[DFT-HSE06] Sc2PSe (Pmmn), +0.75% biaxial strain in the (001) plane: DOS within ~0.2 eV of E_F = 0.264 states/eV per atom, total energy per atom referenced to zero strain = 1.425 meV atom⁻¹, mean in-plane stress σ_∥ (positive = tensile) = 1.515 GPa
[r2SCAN+rVV10 shifted to the HSE06 gap] C8H7CuIN3 (P-1, triclinic): calculated absorption onset relative to the band gap = 0.05 eV, lowest photon energy with direct absorption coefficient α_dir ≥ 10 μm⁻¹ = 2.93 eV, absorption coefficient at 589 nm from direct transitions = 0.00 per μm, ideal solar cell efficiency for a 0.5 μm thick absorber with direct absorption only = 9.1 %
[r2SCAN + spin-orbit coupling] C4H12CaO10 (P-1, triclinic): spin-splitting energy ΔE (VB) = 0.00 meV, spin-splitting parameter α of the valence band = 0.00 eV Å, spin-splitting energy ΔE (CB) = 0.00 meV, conduction band spin splitting parameter α_c = 0.00 eV Å
[DFT-r2SCAN] Ti3TaIn2 (P-3m1, trigonal): mean Bader charge on titanium atoms = 1.01 e, mean Bader charge on tantalum atoms = -0.84 e, mean Bader charge on indium atoms = -1.10 e